First-principles data

CsRbSn2O3 [R-3m] (-1.6% equibiaxial strain in (10-10)) was studied in PET-OMAD-S (machine-learned potential) (remark: without LO-TO splitting), where its maximum zone-center phonon frequency (no LO-TO splitting) equals 670 1/cm.
Sr5As3H [P63/mcm] was studied in r2SCAN+rVV10 (remark: without LO-TO splitting), where its maximum zone-center phonon frequency (no LO-TO splitting) equals 636 1/cm.
Within r²SCAN, CaMg2H6 [P4/mmm] (remark: without LO-TO splitting) is found to have a maximum zone-center phonon frequency (no LO-TO splitting) of 1773 1/cm.
ScMgAl [Imma] was studied in PBEsol (remark: without LO-TO splitting), where its maximum zone-center phonon frequency (no LO-TO splitting) equals 441 1/cm.
AlB2As3 [I-4m2] (at 7.5 GPa) was studied in r²SCAN (remark: without LO-TO splitting), where its maximum zone-center phonon frequency (no LO-TO splitting) equals 698 1/cm.
Within r2SCAN+rVV10, CaYAuTe3 [P21/m] (remark: without LO-TO splitting) is found to have a maximum zone-center phonon frequency (no LO-TO splitting) of 189 1/cm.
Within PBEsol, InAu2Sb [R-3m] (remark: without LO-TO splitting) is found to have a maximum zone-center phonon frequency (no LO-TO splitting) of 125 1/cm.
Within r²SCAN, KNaGdTaO5 [P4/nmm] (remark: without LO-TO splitting) is found to have a maximum zone-center phonon frequency (no LO-TO splitting) of 820 1/cm.
Within r²SCAN, CsLuSeTe [R3m] (remark: without LO-TO splitting) is found to have a maximum zone-center phonon frequency (no LO-TO splitting) of 158 1/cm.
AlBNAs [Amm2] was studied in PET-OMat-S+D3(BJ) (machine-learned potential) (remark: without LO-TO splitting), where its maximum zone-center phonon frequency (no LO-TO splitting) equals 1306 1/cm.
Within PET-OMat-S (machine-learned potential), ordered Zr0.5Ti0.5Ta2Mo3 [C2/m] (remark: without LO-TO splitting) is found to have a maximum zone-center phonon frequency (no LO-TO splitting) of 243 1/cm.
Within HSE06, Pd3Cu2 [R-3m] (at p = 8 GPa) (remark: without LO-TO splitting) is found to have a maximum zone-center phonon frequency (no LO-TO splitting) of 257 1/cm.
Rh4NiZn [C2/m] was studied in PBEsol (remark: without LO-TO splitting), where its maximum zone-center phonon frequency (no LO-TO splitting) equals 251 1/cm.
Within r²SCAN, CsCuCl2 [R-3m] (remark: without LO-TO splitting) is found to have a maximum zone-center phonon frequency (no LO-TO splitting) of 418 1/cm.
FeCo5 [P-62m] was studied in PET-OMat-S (machine-learned potential) (remark: without LO-TO splitting), where its maximum zone-center phonon frequency (no LO-TO splitting) equals 266 1/cm.
Within r²SCAN, K2Pu2O7 [C2/c] (remark: without LO-TO splitting) is found to have a maximum zone-center phonon frequency (no LO-TO splitting) of 775 1/cm.
Within PET-MAD-S 1.6 (machine-learned potential), Lu3GaC2F4 [Cm] (remark: without LO-TO splitting) is found to have a maximum zone-center phonon frequency (no LO-TO splitting) of 693 1/cm.
Ta6IrRh [Pm-3] was studied in PBEsol (remark: without LO-TO splitting), where its maximum zone-center phonon frequency (no LO-TO splitting) equals 276 1/cm.
Within r2SCAN+rVV10, Cs3Tl2Cl9 [R-3c] (remark: without LO-TO splitting) is found to have a maximum zone-center phonon frequency (no LO-TO splitting) of 275 1/cm.
SrMgO2 [P4/nmm] (lattice parameters set to BaMgO2 values) was studied in r²SCAN (remark: without LO-TO splitting), where its maximum zone-center phonon frequency (no LO-TO splitting) equals 545 1/cm.
ullmannite-type IrSbS was studied in r²SCAN (remark: without LO-TO splitting), where its maximum zone-center phonon frequency (no LO-TO splitting) equals 358 1/cm.
Within HSE06, ScInW2N6 [Pm] (-1% biaxial strain in the (100) plane) (remark: without LO-TO splitting) is found to have a maximum zone-center phonon frequency (no LO-TO splitting) of 1010 1/cm.
Within r2SCAN+D3(BJ), AsP [P-3m1] (at p = 2 GPa) (remark: without LO-TO splitting) is found to have a maximum zone-center phonon frequency (no LO-TO splitting) of 427 1/cm.
Within PET-OMat-S (machine-learned potential), ordered MgMnSe0.5Te1.5 [P-4m2] (remark: not the ground state; without LO-TO splitting) is found to have a maximum zone-center phonon frequency (no LO-TO splitting) of 285 1/cm.
BeCN2 [I-4m2] was studied in r²SCAN (remark: without LO-TO splitting), where its maximum zone-center phonon frequency (no LO-TO splitting) equals 2151 1/cm.
Within r²SCAN, CsAgI2 [P4/nmm] (remark: without LO-TO splitting) is found to have a maximum zone-center phonon frequency (no LO-TO splitting) of 129 1/cm.
CaO3 [Aea2] was studied in r²SCAN (remark: without LO-TO splitting), where its maximum zone-center phonon frequency (no LO-TO splitting) equals 919 1/cm.
ScAlSi [P-62m] was studied in PET-OMAD-S (machine-learned potential) (remark: without LO-TO splitting), where its maximum zone-center phonon frequency (no LO-TO splitting) equals 352 1/cm.
InAsF6 [R-3] was studied in r²SCAN (remark: without LO-TO splitting), where its maximum zone-center phonon frequency (no LO-TO splitting) equals 659 1/cm.
Within PBEsol, RuPtCuAl3 [Amm2] (remark: without LO-TO splitting) is found to have a maximum zone-center phonon frequency (no LO-TO splitting) of 397 1/cm.
Within PET-OMat-S (machine-learned potential), CsVCl6 [F-43m] (remark: without LO-TO splitting) is found to have a maximum zone-center phonon frequency (no LO-TO splitting) of 330 1/cm.
SrAg2O2 [P-3m1] was studied in PBEsol (remark: without LO-TO splitting), where its maximum zone-center phonon frequency (no LO-TO splitting) equals 370 1/cm.